DFT results

[r2SCAN0] NiAs-type BaO (P6_3/mmc): volume of the unit cell (Z = 2) = 81.16 Å³
[OFR2] Al3PdRh2Zr3 (P-62m): unit cell volume = 153.5 Å³, number of atoms in the cell = 9
[PET-MAD-S 1.6 (machine-learned potential)] HgPb4S5 (R-3m): cell volume V (hexagonal axes, 30 atoms) = 767.4 Å³
[DFT (PBEsol)] Ba-I: cell volume V = 116.3 Å³, number of atoms in the cell = 2
[DFT (r2SCAN)] AlP2 (Pa-3): volume of the unit cell = 210.7 Å³, number of formula units Z = 4
[DFT (r2SCAN)] HgMgS2 (Cm): unit cell volume = 177.4 Å³, number of formula units Z = 2
[HSE06+D3] MgS2Sn (Cmc2_1): unit-cell volume (Z = 4) = 372.8 Å³, volume per atom = 23.30 Å³
[PET-OMat (a learned potential that was trained on PBE), at its own relaxed structure and not DFT's] NaCl-type BrRb: volume of the unit cell = 346.0 Å³, number of formula units Z = 4